Calculated properties

AgHg2BSe4 (Pmn21) / r²SCAN+rVV10 / net magnetic moment: 0.0 μB per atom
PdNi8 (I4/mmm) / DFT-PBEsol / net magnetic moment: 0.6 μB per atom
FeGa2GeO6 (C2/c) / r²SCAN+U / net magnetic moment: 0.0 μB per atom
Mg2MnO4 (Cmmm) / r²SCAN+U / net magnetic moment: 0.0 μB per atom